DFT results

HSE06 hybrid DFT predicts that ordered Cs0.5Rb1.5S (P-4m2) has a theoretical band gap of 2.79 eV.
r2SCAN+U predicts that Mg2VWO6 (P1) has an elastic constant (C11) of 322 GPa, an elastic constant (C12) of 139 GPa, an elastic constant (C13) of 118 GPa, an elastic constant (C22) of 304 GPa, an elastic constant (C23) of 133 GPa and an elastic constant (C33) of 295 GPa.
r2SCAN meta-GGA gives Ti5PtZn4 (P4/mmm) a states at Fermi level with spin-orbit coupling of 0.50 per eV per atom and a cohesive energy with spin-orbit coupling of 3.79 eV/atom.
r2SCAN meta-GGA gives Li2H6S3O (Cm) (remark: doubtful: it includes the strain energy of another functional's geometry) an energy of formation of -0.66 eV per atom.
QSGW with the vertex predicts that NbOsSb (F-43m) has a band gap by QSGW with the vertex of 0.68 eV and a least direct gap by QSGW with the vertex of 1.93 eV.
r2SCAN meta-GGA gives the (0001) surface of Cu5Si (P-62m) a surface energy of 1.41 J/m².
r2SCAN+U+rVV10 predicts that K3NaMn2Cl9 (P-3m1) has a states at the Fermi level of 0.14 per eV per atom.
r2SCAN meta-GGA gives FeCo (C2/m) a nearest neighbours (Fe–Co) of 2.44 Å.